DFT results

Compound  Space group  Functional  Result
Sc5Sb4Te  #71  r2SCAN+rVV10  interband imaginary permittivity ε″ at 0.5 eV 6.3; interband imaginary permittivity ε″ at 0.75 eV 8.0; interband imaginary permittivity ε″ at 1 eV 11; interband imaginary permittivity ε″ at 1.25 eV 11; interband imaginary permittivity ε″ at 1.5 eV 11; interband imaginary permittivity ε″ at 2 eV 13
Sr4Zn3Si  #25  DFT (r2SCAN)  interband imaginary permittivity ε″ at 3 eV 5.7; interband imaginary permittivity ε″ at 5 eV 4.0
LaSc4Pd5  #123  DFT (r2SCAN)  interband imaginary permittivity ε″ at 0.5 eV 52; interband imaginary permittivity ε″ at 0.75 eV 54; interband imaginary permittivity ε″ at 1 eV 27; interband imaginary permittivity ε″ at 1.25 eV 18; interband imaginary permittivity ε″ at 1.5 eV 13; interband imaginary permittivity ε″ at 2 eV 7.8
Sc4AuCSb  #63  DFT (r2SCAN)  interband imaginary permittivity ε″ at 0.5 eV 37; interband imaginary permittivity ε″ at 0.75 eV 32; interband imaginary permittivity ε″ at 1 eV 20; interband imaginary permittivity ε″ at 1.25 eV 17; interband imaginary permittivity ε″ at 1.5 eV 15; interband imaginary permittivity ε″ at 2 eV 12
SrCoSi2  Cmcm  DFT (r2SCAN)  interband imaginary permittivity ε″ at 3 eV 10; interband imaginary permittivity ε″ at 5 eV 6.8
ScGa2  #191  DFT (r2SCAN)  interband imaginary permittivity ε″ at 0.5 eV 12; interband imaginary permittivity ε″ at 0.75 eV 21; interband imaginary permittivity ε″ at 1 eV 31; interband imaginary permittivity ε″ at 1.25 eV 31; interband imaginary permittivity ε″ at 1.5 eV 27; interband imaginary permittivity ε″ at 2 eV 23
Ag6AuSb  #2  DFT (r2SCAN)  interband imaginary permittivity ε″ at 0.5 eV 66; interband imaginary permittivity ε″ at 0.75 eV 50; interband imaginary permittivity ε″ at 1 eV 34; interband imaginary permittivity ε″ at 1.25 eV 34; interband imaginary permittivity ε″ at 1.5 eV 35; interband imaginary permittivity ε″ at 2 eV 18
Ni5Zn  #65  DFT (r2SCAN)  interband imaginary permittivity ε″ at 0.5 eV 86; interband imaginary permittivity ε″ at 0.75 eV 60; interband imaginary permittivity ε″ at 1 eV 50; interband imaginary permittivity ε″ at 1.25 eV 38; interband imaginary permittivity ε″ at 1.5 eV 27; interband imaginary permittivity ε″ at 2 eV 19
BaRhSnGe  P4/nmm  DFT (r2SCAN)  interband imaginary permittivity ε″ at 3 eV 8.3; interband imaginary permittivity ε″ at 5 eV 5.8
RuS  #129  r2SCAN+rVV10  interband imaginary permittivity ε″ at 0.5 eV 5.4; interband imaginary permittivity ε″ at 0.75 eV 4.1; interband imaginary permittivity ε″ at 1 eV 7.3; interband imaginary permittivity ε″ at 1.25 eV 8.0; interband imaginary permittivity ε″ at 1.5 eV 8.1; interband imaginary permittivity ε″ at 2 eV 13
Ca3Pd3Ga8  #71  DFT (r2SCAN)  interband imaginary permittivity ε″ at 3 eV 16; interband imaginary permittivity ε″ at 5 eV 5.7
Mg3InSn2  #65  DFT (r2SCAN)  interband imaginary permittivity ε″ at 3 eV 14; interband imaginary permittivity ε″ at 5 eV 1.9
Mg3Pd2Ga4  #12  DFT (r2SCAN)  interband imaginary permittivity ε″ at 3 eV 12; interband imaginary permittivity ε″ at 5 eV 4.9
Mg8Ir  I4/mmm  DFT (r2SCAN)  interband imaginary permittivity ε″ at 3 eV 9.1; interband imaginary permittivity ε″ at 5 eV 1.9
Ta2V3Ge  P63/mmc  DFT (r2SCAN)  interband imaginary permittivity ε″ at 3 eV 16; interband imaginary permittivity ε″ at 5 eV 12
Y4SnAsS2  Imma  DFT (r2SCAN)  interband imaginary permittivity ε″ at 0.5 eV 10; interband imaginary permittivity ε″ at 0.75 eV 7.1; interband imaginary permittivity ε″ at 1 eV 6.7; interband imaginary permittivity ε″ at 1.25 eV 9.0; interband imaginary permittivity ε″ at 1.5 eV 8.6; interband imaginary permittivity ε″ at 2 eV 8.0